Calculated properties

Zn2Al2Sn (space group I4/mmm, #139) by r2SCAN meta-GGA => Zn 3d partial density of states at the Fermi level per eV per Zn atom 0.015, Al 3p partial density of states at the Fermi level per eV per Al atom 0.34, Sn 5s partial density of states at the Fermi level per eV per Sn atom 0.11, Sn 5p partial density of states at the Fermi level per eV per Sn atom 0.51